BiLuBa2O6 [R-3] / DFT (r2SCAN) / unit cell volume (hexagonal axes, 30 atoms): 464.9 Å³ / volume per atom: 15.50 Å³
SrCaRhH5 [Imm2] / DFT (r2SCAN) / unit cell volume: 203.8 Å³ / number of atoms in the cell: 16 / volume per atom: 12.74 Å³
Ni3Co3Ir [R3m] / SevenNet-0 (machine-learned potential) / unit cell volume (hexagonal axes): 246.4 Å³ / number of atoms in the cell: 21
NaN2H5 [Cm] / DFT (r2SCAN) / unit cell volume: 148.6 Å³ / number of atoms in the cell: 16